{"compound": "hexagonal tungsten diselenide", "space_group": "P63/mmc", "method": "HSE06+D3", "unit-cell volume [Å³]": 113.6, "number of atoms in the cell": 6, "volume per atom [Å³]": 18.93}
{"compound": "orthorhombic Hf2KO6Sc", "space_group": "Amm2", "method": "r2SCAN", "unit cell volume (20 atoms) [Å³]": 275.5, "volume per atom [Å³]": 13.78}
{"compound": "tetragonal zinc antimonite", "space_group": "P42/mbc", "method": "r²SCAN+rVV10", "unit cell volume (Z = 4) [Å³]": 425.6}
{"compound": "stillwellite-type lanthanum borogermanate", "space_group": "P31", "method": "r²SCAN+rVV10", "volume of the unit cell [Å³]": 289.9, "number of atoms in the cell": 24}
{"compound": "trigonal Cu2GaO4Sc", "space_group": "P312", "method": "PET-OMAD-S (machine-learned potential)", "unit-cell volume (24 atoms) [Å³]": 281.8}
{"compound": "Sc2Mg3Ni2Cu3Sb5", "space_group": "Imm2", "method": "r2SCAN", "volume of the unit cell (Z = 2) [Å³]": 577.2, "volume per atom [Å³]": 19.24}
{"compound": "rhombohedral B2Ba3Rh7", "space_group": "R-3m", "method": "r2SCAN", "conventional cell volume (hexagonal axes) [Å³]": 628.9, "number of atoms in the cell": 36, "volume per atom [Å³]": 17.47}
{"compound": "tetragonal HfPd2Ti2Zr", "space_group": "I4/mmm", "method": "PET-OMat-S (machine-learned potential)", "volume of the unit cell [Å³]": 432.7, "number of formula units Z": 4}
{"compound": "monoclinic AgBrH3N", "space_group": "P21/m", "method": "PBEsol", "volume of the conventional unit cell (12 atoms) [Å³]": 165.4}
{"compound": "monoclinic sodium trivanadate", "space_group": "P21/m", "method": "r²SCAN+rVV10", "unit cell volume [Å³]": 303.6, "number of formula units Z": 2}
{"compound": "orthorhombic H3PaRu", "space_group": "Cmcm", "method": "r2SCAN", "unit-cell volume [Å³]": 204.4, "number of formula units Z": 4}
{"compound": "tetragonal Al2Ta2Ti", "space_group": "P4/mbm", "method": "SevenNet-l3i5 (machine-learned potential)", "volume of the conventional unit cell (Z = 2) [Å³]": 171.2}
{"compound": "K2Mg2PBi", "space_group": "P4mm", "method": "PET-MAD-S 1.6 (machine-learned potential)", "unit cell volume [Å³]": 173.4, "number of atoms in the cell": 6}
{"compound": "zinc-blende magnesium telluride", "method": "rSCAN", "unit cell volume [Å³]": 270.0, "number of atoms in the cell": 8, "volume per atom [Å³]": 33.74}
{"compound": "Cu2MnSiS4", "space_group": "I-42m", "method": "r2SCAN", "unit cell volume (16 atoms) [Å³]": 293.6}
{"compound": "orthorhombic Au4MnTi", "space_group": "Cmmm", "method": "r²SCAN+rVV10", "volume of the unit cell [Å³]": 199.1, "number of atoms in the cell": 12}
{"compound": "NdTiNbO6", "space_group": "P212121", "method": "r2SCAN", "unit cell volume [Å³]": 443.2, "number of atoms in the cell": 36}
{"compound": "rhombohedral Hg3Se4Sn2Te", "space_group": "R3m", "method": "PBEsol", "unit cell volume (hexagonal axes) [Å³]": 748.6, "number of atoms in the cell": 30}
{"compound": "tetragonal InLaMgSr", "space_group": "P4mm", "method": "PBEsol", "unit cell volume [Å³]": 126.7, "number of formula units Z": 1}
{"compound": "orthorhombic AuCeGd", "space_group": "Pnma", "method": "r2SCAN", "unit cell volume (Z = 4) [Å³]": 336.2}
{"compound": "cubic As26Ga26SbTl", "space_group": "F-43m", "method": "PBEsol", "unit cell volume [Å³]": 4990, "number of formula units Z": 4}
{"compound": "NaAcFeH6", "space_group": "P3m1", "method": "mBEEF", "volume of the unit cell [Å³]": 94.36, "number of formula units Z": 1, "volume per atom [Å³]": 10.48}
{"compound": "tetragonal GeIrSb2Sr", "space_group": "I4mm", "method": "r2SCAN", "volume of the conventional unit cell [Å³]": 240.1, "number of atoms in the cell": 10}
{"compound": "hexagonal AsNiY", "space_group": "P63/mmc", "method": "PET-OMat-S (machine-learned potential)", "conventional cell volume (6 atoms) [Å³]": 109.9}